Simulation summary

orthorhombic CMo2, at 300 K
functional: DFT (r2SCAN)
3rd-order/2nd-order force ratio in percent for thermal displacements with classical statistics: 14
percent 4-phonon contribution to τ⁻¹ of heat-carrying phonons: 3
coherence contribution to lattice thermal conductivity in percent: 1

Sr3Bi2Te2S4 (R-3m)
functional: r²SCAN shifted to the HSE06 gap + SOC
refractive index at 589 nm (E ⊥ c): 3.55
refractive index along the c axis at 589 nm: 3.56

spinel GeNi2O4
functional: r²SCAN+U
C11: 317 GPa
C12: 153 GPa
C44: 98.1 GPa

AlBeLa3S7 (P63), lanthanum-on-aluminum antisite defect
functional: r²SCAN with HSE06 band edges
ZPL energy for hole capture by the -2 charge state: 2.51 eV
E_rel (h⁺ capture at q = -2): 0.46 eV
average vibrational quantum for hole capture by a center of charge -2: 40 meV
classical energy barrier for hole capture by multiphonon emission at charge -2: 2.25 eV
emission peak energy for radiative hole capture in charge state -2: 2.04 eV
photoluminescence linewidth at 300 K for recombination of a valence-band hole with the defect in charge state -2: 0.40 eV

As2Ba2O2Zn3 (103) surface (I4/mmm), a half-occupied layer of ZnO termination above BaZn, from the bulk band edges
functional: hybrid DFT (HSE06)
surface ionisation energy: 3.55 eV

CoTi3 (Pnma)
functional: DFT (r2SCAN)
EFG tensor eigenvalue V_zz for Co: 8.82 ×10²¹ V/m²
Co-site field-gradient asymmetry parameter: 0.01
magnitude of the Co quadrupole coupling constant: 89.5 MHz
highest Co NQR frequency: 19.2 MHz

CsF7Sb2 (C2/c)
functional: hybrid DFT (HSE06)
theoretical E_g: 5.75 eV

Se8SnTi4 (R-3m)
functional: DFT (r2SCAN)
mean-field ordering temperature: 272 K
Weiss constant θ: 272 K
magnon bandwidth: 446 meV

Fr2Li2SiO4 (P-1)
functional: hybrid DFT (HSE06)
theoretical E_g: 4.67 eV

CrO6Sr2U (P21/c)
functional: r²SCAN+U
2p-projected electron count per O site in the occupied bands: 4.9
band center ε_2p − E_VBM of occupied O states: -3.06 eV

Cr4Ga (I4/m)
functional: PET-OMat-S (machine-learned potential)
minimum optical phonon frequency ω_min at the Γ point (imaginary modes negative): 198.8 1/cm

SrPtGeSi (Cmcm)
functional: DFT (r2SCAN)
C11: 143 GPa
C12: 53.9 GPa
C13: 52.2 GPa
C22: 154 GPa
C23: 80.8 GPa
C33: 145 GPa

skutterudite As3Ir
functional: DFT (r2SCAN)
phonon free energy F_ph(50 K): 37 meV atom⁻¹
phonon free energy F_ph(100 K): 35 meV atom⁻¹
phonon free energy F_ph(200 K): 20 meV atom⁻¹
phonon free energy F_ph(298 K): -5 meV atom⁻¹
phonon free energy F_ph(600 K): -123 meV atom⁻¹
phonon free energy F_ph(1000 K): -339 meV atom⁻¹

GeLa2Pd6 (R-3m)
functional: DFT (r2SCAN)
real part of the dielectric constant at a wavelength of 633 nm: 5.0
absorptive part ε_2 of the complex permittivity for 633 nm light: 17

Fr2Ti2O5 (C2/m), at 600 K
functional: r²SCAN+U
intragrain lattice thermal conductivity along a for a grain size of 100 nm: 1.5 W/(m K)
intragranular κ_lat along the b axis (grain size 100 nm): 1.9 W/(m K)
c-axis κ_ph within one 100 nm crystallite: 0.70 W/(m K)

Zn3In2Se6 (R3), Al on Zn's site
functional: hybrid DFT (HSE06)
donor level (0/1+) above E_v: 1.86 eV
donor level (0/1+) below E_c: 0.02 eV

C8H20N6NiS2 (P-1)
functional: hybrid DFT (HSE06)
theoretical direct gap E_g^dir: 3.62 eV
theoretical band gap including spin-orbit coupling: 3.61 eV

HfOS (P213), interstitial S, in the growth that favours it most
functional: r²SCAN with HSE06 band edges
defect formation enthalpy with the Fermi energy at midgap: 3.73 eV

LiO4PZn (Pna21)
functional: DFT (r2SCAN)
powder SHG coefficient: 0.57 pm/V
largest second-harmonic generation d coefficient for all-parallel polarisations: 0.83 pm/V
Miller δ: 0.143 pm/V

LaSe3Y (Pnma)
functional: r²SCAN+rVV10
ΔH_f: -2.29 eV atom⁻¹

La2AsN (P4/nmm)
functional: DFT (r2SCAN)
d_NN(La–N): 2.26 Å
d_NN(La–As): 3.26 Å

Ga2S4Sb (P4/nnc), p-type transport
functional: HSE06 + SOC
(S²σ/τ)_max at T = 300 K: 9.4 ×10¹⁰ W/(m K² s)
(S²σ/τ)_max at T = 600 K: 14 ×10¹⁰ W/(m K² s)
(S²σ/τ)_max at T = 900 K: 16 ×10¹⁰ W/(m K² s)

GaNaO6Si2 clinopyroxene, temperature: 300
functional: hybrid DFT (HSE06)
maximum directional lattice thermal conductivity κ_lat at T = 300 K (BTE with HSE06 force constants): 8.28 W/(m K)
HSE06-BTE average κ_lat at 300 K with no isotope scattering: 6.14 W/(m K)
relative contribution of four-phonon processes to the scattering of heat-carrying modes at 300 K, from the Boltzmann transport equation with HSE06: 8.8 %
κ-weighted median phonon MFP (HSE06, BTE, 300 K): 24.1 nm
HSE06 lattice thermal conductivity in the a direction at 300 K from the phonon BTE: 4.93 W/(m K)
b-axis lattice thermal conductivity at 300 K (HSE06, phonon BTE): 5.14 W/(m K)

K2PuCl6 (P-3m1)
functional: HLE17
largest on-site spin moment: 4.656 μB

orthorhombic FeP2(010) on hexagonal MoS2(0001)
functional: r²SCAN+rVV10 with HSE06 band edges
hole barrier from the film into the substrate: -0.788 eV
electron barrier from the substrate into the film: -0.620 eV

NiO24P6W3 (P1)
functional: r²SCAN+U and HSE06
remark: signs depend on the cell's orientation
piezoelectric polarisation per unit strain, e21: 0.14 C m⁻²
piezoelectric polarisation per unit strain, e22: -0.11 C m⁻²
piezoelectric polarisation per unit strain, e23: -0.07 C m⁻²
piezoelectric polarisation per unit strain, e24: 0.21 C m⁻²
piezoelectric polarisation per unit strain, e25: -0.01 C m⁻²
piezoelectric polarisation per unit strain, e26: -0.06 C m⁻²

Ca2Hf3O8 (C2/m)
functional: DFT (r2SCAN)
remark: without LO-TO splitting
ω_max(Γ): 660 1/cm

AgCdVO4 (Pnma), (101) surface
functional: DFT (r2SCAN)
specific surface energy: 0.69 J/m^2

bridgmanite (MgO3Si), vacancy on the magnesium sublattice, in the growth that favours it most
functional: r²SCAN with HSE06 band edges
remark: further charges may be stable
defect formation energy at the valence band maximum (q = +4): 1.20 eV
defect formation energy at the valence band maximum (q = +3): 0.73 eV
defect formation energy at the valence band maximum (q = +2): 1.20 eV
defect formation energy at the valence band maximum (q = -1): 4.64 eV
defect formation energy at the valence band maximum (q = -2): 6.78 eV

K2CuCl5 (I4mm), (100) surface
functional: r²SCAN+rVV10
specific surface energy: 0.26 J/m^2

NaLuS2 (R-3m), Zr on Lu's site
functional: hybrid DFT (HSE06)
remark: further charges may be stable
donor level (0/1+) above E_v: 2.50 eV
donor level (0/1+) below E_c: 0.78 eV
acceptor level (1-/0) above E_v: 3.17 eV
acceptor level (1-/0) below E_c: 0.11 eV

SSn6Te5 (P-3m1), -1.5% biaxial strain in the (10-10) plane
functional: DFT (r2SCAN)
strain-induced change in total energy: 3.371 meV atom⁻¹
avg. in-plane stress (+ = tension): -1.144 GPa